Calculated properties

MoNi4 (I4/m) by LAK => electronic DOS in a window of about ±0.4 eV centered on the Fermi energy 1.024 states/eV per atom
ordered Ba0.5Ca0.5N2 (C2, #5) by r²SCAN => lattice constant a 6.674 Å, lattice parameter b 4.175 Å, lattice parameter c 6.903 Å, mass density 4.157 g cm⁻³, mean nearest-neighbour (NN) spacing 1.640 Å, β angle of the conventional unit cell 104.1 degrees
F2O2Sr2 (C2/m, #12), hole transport by r²SCAN + SOC => thermoelectric power at 900 K and a carrier density of 1e+18 cm⁻³ 786 μV K⁻¹, thermoelectric power at 900 K and a carrier density of 1e+19 cm⁻³ 588 μV K⁻¹, thermoelectric power at 900 K and a carrier density of 1e+20 cm⁻³ 390 μV K⁻¹, thermoelectric power at 900 K and a carrier density of 1e+21 cm⁻³ 200 μV K⁻¹
AlIr2Sc (P4/mmm, #123) by r²SCAN => enthalpy of formation -1.07 eV/atom
Cd5TeS4 (R3m), holes by HSE06 + SOC => thermoelectric power at room temperature and a carrier density of 1e+18 cm⁻³ 389 μV K⁻¹, thermoelectric power at room temperature and a carrier density of 1e+19 cm⁻³ 192 μV K⁻¹, thermoelectric power at room temperature and a carrier density of 1e+20 cm⁻³ 37 μV K⁻¹
Ca6OPt2 (P21/c, #14) by r²SCAN => Vzz at the O nucleus 1.59 ×10²¹ V/m², EFG asymmetry (O) 0.66, absolute value of eQV_zz/h at the oxygen nucleus 0.984 MHz, highest ν_NQR(O) 0.275 MHz
amorphous ZrO2 covered by crystalline Mo3HfN4 by r²SCAN with HSE06 band edges (remark: a learned potential made the glass; doubtful) => Schottky barrier Φp 4.28 eV
S2Se4Zr3 (P-3m1, #164) by TM (remark: doubtful: it includes the strain energy of another functional's geometry) => enthalpy of formation -1.48 eV/atom